DFT results

We ran self-consistent phonons (a learned potential corrected by r²SCAN+rVV10, on DFT's structure as the potential relaxed it when warm) on Rb2NaIn3Te6 (Ibam) (temperature: 300) and found that its minimum static SCPH frequency in the supercell at room temperature with a machine-learned potential corrected to r2SCAN is 16 cm⁻¹, its lowest cell-doubling ω$_{static}$ (SCPH, 300 K, r2SCAN-corrected MLP) is 16 cm⁻¹, its static ω(Γ) of the lowest optical branch at room temperature (SCPH, ML potential corrected to r2SCAN) is 29 cm⁻¹, its lattice anharmonicity σ for thermal plus zero-point displacements at room temperature by SCPH with an r2SCAN-corrected machine-learning force field is 0.25, its vibrational free energy at room temperature from SCPH with an r2SCAN-corrected potential is -70.3 meV atom⁻¹ and its SCPH phonon entropy S$_{ph}$(300 K) from an ML potential with an r²SCAN correction is 575 J/(mol K).

When SnSbSe$_3$ (R3m) (temperature: 300) is calculated with self-consistent phonons (a learned potential corrected by r²SCAN+rVV10, on DFT's structure as the potential relaxed it when warm), the minimum static SCPH frequency in the supercell at room temperature with a machine-learned potential corrected to r2SCAN is 17 cm⁻¹, the lowest cell-doubling ω$_{static}$ (SCPH, 300 K, r2SCAN-corrected MLP) is 17 cm⁻¹, the static ω(Γ) of the lowest optical branch at room temperature (SCPH, ML potential corrected to r2SCAN) is 44 cm⁻¹, the lattice anharmonicity σ for thermal plus zero-point displacements at room temperature by SCPH with an r2SCAN-corrected machine-learning force field is 0.32, the vibrational free energy at room temperature from SCPH with an r2SCAN-corrected potential is -58.8 meV atom⁻¹ and the SCPH phonon entropy S$_{ph}$(300 K) from an ML potential with an r²SCAN correction is 220.5 J/(mol K).